Bi1 F6 Hg1 Na1 [P3] was studied in r2SCAN, where its Bi 6s orbital occupancy per atom equals 1.9, its barycentre of the filled part of the Bi 6s band referenced to the valence band edge E_v equals -7.05 eV, its Bi 6p orbital occupancy per atom equals 0.9, its barycentre of the filled part of the Bi 6p band referenced to the valence band edge E_v equals -3.90 eV, its Hg 5d orbital occupancy per atom equals 9.9 and its barycentre of the filled part of the Hg 5d band referenced to the valence band edge E_v equals -3.80 eV.
Within r²SCAN+rVV10, K4PH [C2/c] is found to have a K 3p orbital occupancy per atom of 6.0, a barycentre of the filled part of the K 3p band referenced to the valence band edge E_v of -14.80 eV, a P 3p orbital occupancy per atom of 4.7, a barycentre of the filled part of the P 3p band referenced to the valence band edge E_v of -0.37 eV, a H 1s orbital occupancy per atom of 1.6 and a barycentre of the filled part of the H 1s band referenced to the valence band edge E_v of -2.58 eV.
P1 S1 Sm1 [Pnma] was studied in r2SCAN, where its Sm 5d orbital occupancy per atom equals 1.9, its P 3p orbital occupancy per atom equals 3.5, its S 3p orbital occupancy per atom equals 4.7 and its barycentre of the filled part of the S 3p band referenced to the valence band edge E_v equals -2.69 eV.
Within r2SCAN, Ag1 Eu1 F6 Rb2 [P-1] is found to have a Eu 4f orbital occupancy per atom of 6.2, a barycentre of the filled part of the Eu 4f band referenced to the valence band edge E_v of -1.11 eV, a F 2p orbital occupancy per atom of 5.6 and a barycentre of the filled part of the F 2p band referenced to the valence band edge E_v of -3.71 eV.
Al3 Nb12 Sn1 [Pmmm] was studied in r2SCAN, where its Nb 4d orbital occupancy per atom equals 4.3, its E_F-referenced center of mass of the occupied Nb 4d partial DOS equals -1.82 eV, its Al 3p orbital occupancy per atom equals 2.2, its E_F-referenced center of mass of the occupied Al 3p partial DOS equals -2.46 eV, its Sn 5s orbital occupancy per atom equals 1.2 and its E_F-referenced center of mass of the occupied Sn 5s partial DOS equals -8.41 eV.
Within r²SCAN+rVV10, C6N3S2F4 [C2/c] is found to have a F 2p orbital occupancy per atom of 5.0 and a barycentre of the filled part of the F 2p band referenced to the valence band edge E_v of -7.48 eV.
Ag1 F6 Se1 [Fm-3m] was studied in r2SCAN, where its Ag 4d orbital occupancy per atom equals 9.6, its E_F-referenced center of mass of the occupied Ag 4d partial DOS equals -1.97 eV, its Se 4p orbital occupancy per atom equals 1.5, its E_F-referenced center of mass of the occupied Se 4p partial DOS equals -8.16 eV, its F 2p orbital occupancy per atom equals 5.4 and its E_F-referenced center of mass of the occupied F 2p partial DOS equals -4.63 eV.
Within r²SCAN+rVV10, C24H32N2NiO10 [P-1] is found to have a C 2p orbital occupancy per atom of 2.7, a barycentre of the filled part of the C 2p band referenced to the valence band edge E_v of -5.14 eV, an O 2p orbital occupancy per atom of 4.8 and a barycentre of the filled part of the O 2p band referenced to the valence band edge E_v of -4.19 eV.
C12H18N4O6U [P-1] was studied in r²SCAN+rVV10, where its N 2p orbital occupancy per atom equals 3.2, its barycentre of the filled part of the N 2p band referenced to the valence band edge E_v equals -4.37 eV, its H 1s orbital occupancy per atom equals 0.6, its barycentre of the filled part of the H 1s band referenced to the valence band edge E_v equals -5.32 eV, its U 6d orbital occupancy per atom equals 1.7 and its barycentre of the filled part of the U 6d band referenced to the valence band edge E_v equals -3.63 eV.
C30H18N4 [P-1] was studied in r²SCAN+rVV10, where its C 2p orbital occupancy per atom equals 2.7, its barycentre of the filled part of the C 2p band referenced to the valence band edge E_v equals -5.15 eV, its H 1s orbital occupancy per atom equals 0.7, its barycentre of the filled part of the H 1s band referenced to the valence band edge E_v equals -5.65 eV, its N 2p orbital occupancy per atom equals 3.5 and its barycentre of the filled part of the N 2p band referenced to the valence band edge E_v equals -3.84 eV.
AlCm3S6 [Cmc21] was studied in r2SCAN, where its Al 3p orbital occupancy per atom equals 1.6, its per-atom curium 6d orbital population (occupied states) equals 1.8, its per-atom curium 5f orbital population (occupied states) equals 7.1, its occupied Cm 5f band center relative to the VBM equals -2.29 eV, its S 3p orbital occupancy per atom equals 4.7 and its barycentre of the filled part of the S 3p band referenced to the valence band edge E_v equals -2.08 eV.
Ir1 Ru1 Sb6 [C2/m] was studied in r²SCAN+rVV10, where its Sb 5p orbital occupancy per atom equals 3.2 and its E_F-referenced center of mass of the occupied Sb 5p partial DOS equals -2.77 eV.
Within r²SCAN+rVV10, Na8 Sb2 Se1 [Immm] is found to have a Sb 5s orbital occupancy per atom of 1.7, a barycentre of the filled part of the Sb 5s band referenced to the valence band edge E_v of -7.94 eV, a Sb 5p orbital occupancy per atom of 4.8, a barycentre of the filled part of the Sb 5p band referenced to the valence band edge E_v of -0.99 eV, a Se 4p orbital occupancy per atom of 5.3 and a barycentre of the filled part of the Se 4p band referenced to the valence band edge E_v of -2.52 eV.
Within r2SCAN, Ca2 Ge4 Ni1 Pt3 [P-4m2] is found to have a Ge 4p orbital occupancy per atom of 3.1 and an E_F-referenced center of mass of the occupied Ge 4p partial DOS of -3.80 eV.
Within r²SCAN+rVV10, Fr2LiVS4 [Fddd] is found to have a V 3d orbital occupancy per atom of 3.7, a barycentre of the filled part of the V 3d band referenced to the valence band edge E_v of -2.09 eV, a S 3p orbital occupancy per atom of 4.8 and a barycentre of the filled part of the S 3p band referenced to the valence band edge E_v of -1.54 eV.
C6H16Cl2CuN8O2S2 [P21/c] was studied in r²SCAN+rVV10, where its Cu 3d orbital occupancy per atom equals 9.4, its barycentre of the filled part of the Cu 3d band referenced to the valence band edge E_v equals -2.26 eV, its C 2p orbital occupancy per atom equals 2.5, its barycentre of the filled part of the C 2p band referenced to the valence band edge E_v equals -5.76 eV, its O 2p orbital occupancy per atom equals 5.0 and its barycentre of the filled part of the O 2p band referenced to the valence band edge E_v equals -4.43 eV.